## (SiO₂)₀.₅₅₉(GeO₂)₀.₃₆₆(Al₂O₃)₀.₀₇₅ glass
r²SCAN+rVV10 results
remark: a learned potential made the glass
harmonic specific heat at 500 K: 0.801 J g⁻¹ K⁻¹
harmonic specific heat at 600 K: 0.847 J g⁻¹ K⁻¹

## P3121 GeO2(10-10) on Pnma LaBO3(100), fit 2
r²SCAN+rVV10 results
work per unit area to separate the interface into two free surfaces: 1.63 J/m^2
minimum atom–atom distance between film and substrate: 1.51 Å
interface dipole potential: 1.26 eV

## orthorhombic Ag₃Sn(100) on orthorhombic CaNb₂O₄(010)
r²SCAN+rVV10 with HSE06 band edges results
remark: this method failed a lab check: a barrier's change between two metals on one substrate
Schottky barrier height for electrons: 2.04 eV
Schottky barrier height for holes: 0.0493 eV

## scheelite-type HfSiO₄ in #88
r2SCAN results
average phonon frequency of the Hf atoms: 166 cm^-1
average phonon frequency of the Si atoms: 560 cm^-1
average phonon frequency of the O atoms: 533 cm^-1

## InAlTe₃ in #9, at 600 kelvin
r²SCAN+rVV10 results
κ_L: 1.1 W/(m·K)
lattice thermal conductivity κ_pure of isotopically pure material: 1.1 W/(m·K)
polycrystalline lattice thermal conductivity (100 nm grain size): 0.82 W/(m·K)
lattice contribution to the thermal diffusivity: 0.93 mm²/s
constant-volume heat capacity: 1.20 MJ/(m³ K)
mode-heat-capacity-weighted average anharmonic linewidth as a percentage of frequency: 2.8

## RuZn₃ in #139
r2SCAN results
average interband dielectric loss factor ε″ over the 800–2500 nm band: 18

## V₂WMn in #123
r2SCAN results
bulk modulus B_0: 149 GPa

## Hf₆Ta₃Sn₄C₆ in #164
LDA results
modulus of rigidity: 100 GPa
tensile modulus: 251 GPa